Simulation summary

the junction between GaSb and AlSb0.9375As0.0625, strained to GaSb (001) was studied in HSE06 + spin-orbit coupling, where its electron barrier from the first layer into the second equals 0.419 eV, its hole barrier from the first layer into the second equals 0.493 eV, its theoretical first layer's gap equals 0.589 eV and its theoretical second layer's gap equals 1.50 eV.